DFT results

Zr4C2SbS in #187
functional: r²SCAN
energy above the hull (EAH): 9 meV atom⁻¹
cohesive energy (E_coh): 6.66 eV atom⁻¹
density of states at the Fermi energy: 0.35 per eV per atom
γ_bare: 6.64 mJ/(mol K²)
ρ: 6.72 g/cm^3
E_form (SOC): -1.227 eV atom⁻¹

IrPtZnGa in #216
functional: r²SCAN
energy above the hull (EAH): 85 meV atom⁻¹
cohesive energy (E_coh): 4.74 eV atom⁻¹
density of states at the Fermi energy: 0.45 per eV per atom
γ_bare: 4.24 mJ/(mol K²)
ρ: 15.51 g/cm^3
E_form (SOC): -0.436 eV atom⁻¹

Zr4IrAg in #123
functional: r²SCAN
energy above the hull (EAH): 56 meV atom⁻¹
cohesive energy (E_coh): 5.83 eV atom⁻¹
density of states at the Fermi energy: 0.62 per eV per atom
γ_bare: 8.70 mJ/(mol K²)
ρ: 9.01 g/cm^3
E_form (SOC): -0.371 eV atom⁻¹

Y3NiPt2Sn3 in #189
functional: r²SCAN
energy above the hull (EAH): 0.0 meV atom⁻¹
cohesive energy (E_coh): 5.29 eV atom⁻¹
density of states at the Fermi energy: 0.28 per eV per atom
γ_bare: 6.03 mJ/(mol K²)
ρ: 9.43 g/cm^3
E_form (SOC): -1.034 eV atom⁻¹

Sr2Au2Ga3 in #12
functional: r²SCAN
energy above the hull (EAH): 83 meV atom⁻¹
cohesive energy (E_coh): 3.30 eV atom⁻¹
density of states at the Fermi energy: 0.32 per eV per atom
γ_bare: 5.32 mJ/(mol K²)
ρ: 7.50 g/cm^3
E_form (SOC): -0.604 eV atom⁻¹

ZrTiTe3 in #11
functional: r²SCAN+rVV10
energy above the hull (EAH): 17 meV atom⁻¹
cohesive energy (E_coh): 4.65 eV atom⁻¹
density of states at the Fermi energy: 0.41 per eV per atom
γ_bare: 4.80 mJ/(mol K²)
ρ: 6.48 g/cm^3
E_form (SOC): -0.966 eV atom⁻¹

Ca2Cu4GeSb3 in P-4m2
functional: r²SCAN
energy above the hull (EAH): 40 meV atom⁻¹
cohesive energy (E_coh): 3.56 eV atom⁻¹
density of states at the Fermi energy: 0.29 per eV per atom
γ_bare: 6.9 mJ/(mol K²)
ρ: 6.31 g/cm^3
E_form (SOC): -0.434 eV atom⁻¹

Sr2IrPt3Sb4 in #115
functional: r²SCAN
energy above the hull (EAH): 66 meV atom⁻¹
cohesive energy (E_coh): 4.55 eV atom⁻¹
density of states at the Fermi energy: 0.57 per eV per atom
γ_bare: 13.4 mJ/(mol K²)
ρ: 10.32 g/cm^3
E_form (SOC): -0.727 eV atom⁻¹

Bi2ZnRhO6 in #146
functional: r²SCAN
energy above the hull (EAH): 69 meV atom⁻¹
cohesive energy (E_coh): 4.05 eV atom⁻¹
density of states at the Fermi energy: 0.23 per eV per atom
γ_bare: 5.5 mJ/(mol K²)
ρ: 9.00 g/cm^3
E_form (SOC): -1.107 eV atom⁻¹

V3Ni4Pt4 in Immm
functional: r²SCAN
energy above the hull (EAH): 51 meV atom⁻¹
cohesive energy (E_coh): 5.43 eV atom⁻¹
density of states at the Fermi energy: 1.00 per eV per atom
γ_bare: 25.9 mJ/(mol K²)
ρ: 13.68 g/cm^3
E_form (SOC): -0.397 eV atom⁻¹

Y2ScNi in #44
functional: r²SCAN
energy above the hull (EAH): 95 meV atom⁻¹
cohesive energy (E_coh): 4.37 eV atom⁻¹
density of states at the Fermi energy: 1.11 per eV per atom
γ_bare: 10.48 mJ/(mol K²)
ρ: 4.85 g/cm^3

Y6Mg23Ge in Fm-3m
functional: r²SCAN
energy above the hull (EAH): 0.0 meV atom⁻¹
cohesive energy (E_coh): 2.43 eV atom⁻¹
density of states at the Fermi energy: 0.53 per eV per atom
γ_bare: 37.2 mJ/(mol K²)
ρ: 2.64 g/cm^3

Ca2Ir4GaGe3 in #115
functional: r²SCAN
energy above the hull (EAH): 18 meV atom⁻¹
cohesive energy (E_coh): 5.43 eV atom⁻¹
density of states at the Fermi energy: 0.39 per eV per atom
γ_bare: 9.1 mJ/(mol K²)
ρ: 10.53 g/cm^3
E_form (SOC): -0.695 eV atom⁻¹

Y8GeSi3Se4 in #166
functional: r²SCAN
energy above the hull (EAH): 25 meV atom⁻¹
cohesive energy (E_coh): 5.35 eV atom⁻¹
density of states at the Fermi energy: 0.14 per eV per atom
γ_bare: 5.3 mJ/(mol K²)
ρ: 4.92 g/cm^3

BaLaCu2Si2 in #164
functional: r²SCAN
energy above the hull (EAH): 39 meV atom⁻¹
cohesive energy (E_coh): 4.35 eV atom⁻¹
density of states at the Fermi energy: 0.34 per eV per atom
γ_bare: 4.80 mJ/(mol K²)
ρ: 5.45 g/cm^3

Ag2Te3 in #166
functional: r²SCAN+rVV10
energy above the hull (EAH): 59 meV atom⁻¹
cohesive energy (E_coh): 2.76 eV atom⁻¹
density of states at the Fermi energy: 0.53 per eV per atom
γ_bare: 6.25 mJ/(mol K²)
ρ: 7.82 g/cm^3
E_form (SOC): 0.009 eV atom⁻¹

Ca2Ni3PtSn4 in #115
functional: r²SCAN
energy above the hull (EAH): 69 meV atom⁻¹
cohesive energy (E_coh): 4.17 eV atom⁻¹
density of states at the Fermi energy: 0.49 per eV per atom
γ_bare: 11.5 mJ/(mol K²)
ρ: 7.59 g/cm^3
E_form (SOC): -0.481 eV atom⁻¹

Ba2AgRuO6 in Pmmn
functional: r²SCAN
energy above the hull (EAH): 50 meV atom⁻¹
cohesive energy (E_coh): 4.76 eV atom⁻¹
density of states at the Fermi energy: 0.31 per eV per atom
γ_bare: 7.3 mJ/(mol K²)
ρ: 6.75 g/cm^3

Sc2Cu2Sb in #127
functional: r²SCAN
energy above the hull (EAH): 85 meV atom⁻¹
cohesive energy (E_coh): 4.20 eV atom⁻¹
density of states at the Fermi energy: 0.34 per eV per atom
γ_bare: 4.00 mJ/(mol K²)
ρ: 6.22 g/cm^3
E_form (SOC): -0.520 eV atom⁻¹

Sr2Au3Ge5 in Ibam
functional: r²SCAN
energy above the hull (EAH): 29 meV atom⁻¹
cohesive energy (E_coh): 3.78 eV atom⁻¹
density of states at the Fermi energy: 0.30 per eV per atom
γ_bare: 7.1 mJ/(mol K²)
ρ: 8.67 g/cm^3
E_form (SOC): -0.472 eV atom⁻¹

Sn6AsTe3S2 in #12
functional: r²SCAN+rVV10
energy above the hull (EAH): 62 meV atom⁻¹
cohesive energy (E_coh): 3.40 eV atom⁻¹
density of states at the Fermi energy: 0.30 per eV per atom
γ_bare: 8.4 mJ/(mol K²)
ρ: 6.23 g/cm^3
E_form (SOC): -0.258 eV atom⁻¹

Ba2Pd3 in Cmce
functional: r²SCAN
energy above the hull (EAH): 0.0 meV atom⁻¹
cohesive energy (E_coh): 3.90 eV atom⁻¹
density of states at the Fermi energy: 0.22 per eV per atom
γ_bare: 2.60 mJ/(mol K²)
ρ: 7.75 g/cm^3

Co2GeP in #14
functional: r²SCAN
energy above the hull (EAH): 0.0 meV atom⁻¹
cohesive energy (E_coh): 4.55 eV atom⁻¹
density of states at the Fermi energy: 0.17 per eV per atom
γ_bare: 1.60 mJ/(mol K²)
ρ: 7.70 g/cm^3

WFeP in #62
functional: r²SCAN
energy above the hull (EAH): 24 meV atom⁻¹
cohesive energy (E_coh): 5.62 eV atom⁻¹
density of states at the Fermi energy: 0.43 per eV per atom
γ_bare: 3.06 mJ/(mol K²)
ρ: 12.6 g/cm^3
E_form (SOC): -0.266 eV atom⁻¹